Calculated properties

Heusler MnFe2Ge | r2SCAN | plasma energy ħω_p: 2.82 eV | rms band velocity at the Fermi level: 2.50 ×10⁵ m/s | product of electrical resistivity ρ and carrier mean free path λ: 19.1 ×10⁻¹⁶ Ω m²
Ti3AsN (Cmcm) | r2SCAN | plasma energy ħω_p: 2.77 eV | rms band velocity at the Fermi level: 2.97 ×10⁵ m/s | product of electrical resistivity ρ and carrier mean free path λ: 20.8 ×10⁻¹⁶ Ω m² | minimum plasma frequency: 2.18 eV | ħω_p (max): 3.18 eV | figure of merit ρλ along the optimal transport axis: 16.4 ×10⁻¹⁶ Ω m²
Co2Ba2Ge2N (P-1) | r2SCAN | plasma energy ħω_p: 1.89 eV | rms band velocity at the Fermi level: 2.81 ×10⁵ m/s | product of electrical resistivity ρ and carrier mean free path λ: 42.0 ×10⁻¹⁶ Ω m² | minimum plasma frequency: 1.14 eV | ħω_p (max): 2.33 eV | figure of merit ρλ along the optimal transport axis: 29.5 ×10⁻¹⁶ Ω m²
ZrMnB4 (Pbam) | r2SCAN | plasma energy ħω_p: 1.90 eV | rms band velocity at the Fermi level: 2.29 ×10⁵ m/s | product of electrical resistivity ρ and carrier mean free path λ: 33.5 ×10⁻¹⁶ Ω m² | minimum plasma frequency: 1.81 eV | ħω_p (max): 2.01 eV | figure of merit ρλ along the optimal transport axis: 32.0 ×10⁻¹⁶ Ω m²